Calculated properties

Task: estimate the HSE result for a random substitutional alloy of Pt<sub>0.75</sub>Pd<sub>0.25</sub>S in P4<sub>2</sub>/m.
Answer: computed band gap 1.05 eV

Q: What does r²SCAN give for a random alloy of La0.75Y0.25ScO3 in Pnma?
A: The mixing energy is 8.6 meV/atom, the interaction parameter is 0.229 eV per shared site, the density is 5.57 g/cm³ and the volume above Vegard's law is 0.2 %.

Q: What does r²SCAN give for TiAgIn2 in P4/mmm?
A: The field gradient Vzz (In) is 12.0 ×10²¹ V/m², the field gradient's asymmetry (In) is 0.12, the quadrupole coupling size (In) is 224 MHz and the highest NQR line (In) is 37.3 MHz.

Q: What does r²SCAN give for Ta4GeC2S in P-6m2?
A: The width of hyperbolic range is 0.00 eV and the mean interband ε2 from 800 to 2500 nm is 40.

Task: estimate the DD-r²SCANH result for Ti<sub>Sr</sub><sup>0</sup> in monoclinic Sr<sub>2</sub>ZrTiO<sub>6</sub> in C2/m (30-atom cell).
Answer: computed widest gap near the Fermi level 1.957 eV, computed gap between filled and empty levels 1.747 eV, net spin moment of the cell 2 μB and largest spin moment on one atom 0.805 μB

Q: What does GGA-PBEsol give for tetragonal Pd<sub>2</sub>InCu<sub>3</sub> in P4/mmm?
A: The lowest optical phonon at the zone centre (negative if imaginary) is 92.92 cm⁻¹.

Task: estimate the r²SCAN+U shifted to the HSE06 gap result for monoclinic magnesium manganite in P2<sub>1</sub>.
Answer: refractive index at long wavelengths 2.23, electronic permittivity 4.99, refractive index at 589 nm 2.37, birefringence at long wavelengths 0.110, birefringence at 589 nm 0.158 and Abbe number 9.6

Q: What does r²SCAN give for Fe–Si–B–C metallic glass (81 at.% Fe, 3.5 at.% Si, 13.5 at.% B and 2 at.% C) (remark: a learned potential made the glass)?
A: The harmonic heat capacity (500 K) is 0.493 J/(g K) and the harmonic heat capacity (600 K) is 0.501 J/(g K).

Q: What does r²SCAN give for tetragonal Sc<sub>4</sub>RuAu<sub>3</sub> in P4/mmm?
A: The width of hyperbolic range is 0.00 eV and the mean interband ε2 from 800 to 2500 nm is 20.

Q: What does r²SCAN give for NZP-type CdZr<sub>4</sub>(PO<sub>4</sub>)<sub>6</sub>?
A: The shear modulus is 45.4 GPa, the Young's modulus is 119 GPa, the Poisson ratio is 0.32, the density is 3.42 g/cm³, the hydrostatic bulk modulus is 104 GPa and the universal anisotropy index is 0.26.

Q: What does r²SCAN give for tetragonal Be<sub>2</sub>SSe in I-42d (at 10 GPa)?
A: The lowest optical phonon at the zone centre (negative if imaginary) is 165.8 cm⁻¹, the mean lattice thermal conductivity at 300 K is 80.78 W/(m K), the lattice thermal conductivity across the c axis at 300 K is 80.47 W/(m K), the lattice thermal conductivity along the c axis at 300 K is 81.38 W/(m K) and the mean lattice thermal conductivity at 300 K with a single isotope of each element is 108.8 W/(m K).

Task: estimate the HSE result for tetragonal CdAg in I4<sub>1</sub>/amd.
Answer: formation energy -0.08 eV/atom
Experiment gives CdAg (Pm-3m) a formation enthalpy of -10.9 kJ/mol, or -0.0565 eV/atom (298 K).

Task: estimate the r²SCAN+rVV10 result for In15SnBi4 in P4/mmm.
Answer: field gradient Vzz (Sn) -3.37 ×10²¹ V/m² and field gradient's asymmetry (Sn) 0.00

Task: estimate the r²SCAN result for chalcopyrite silver aluminum selenide in I-42d.
Answer: mean linear thermal expansion at 300 K 6.6 ppm/K, mean linear thermal expansion from 300 to 1000 K 7.2 ppm/K, fully quasi harmonic thermal expansion at 300 K 6.8 ppm/K, mean Gruneisen parameter at 300 K 0.73, thermal pressure at 300 K 1.1 MPa/K and zero point swelling 0.42 % of volume

Q: What does r²SCAN give for Ga<sub>Ti</sub><sup>0</sup> (14-fold site) in tetragonal Ti<sub>6</sub>Ga<sub>2</sub>N in P4/mmm (36-atom cell, from the pure elements)?
A: The formation energy is 2.50 eV.

Task: estimate the r²SCAN result for monoclinic Ca<sub>2</sub>RuTcO<sub>6</sub> in P2<sub>1</sub>/c.
Answer: computed band gap 0.00 eV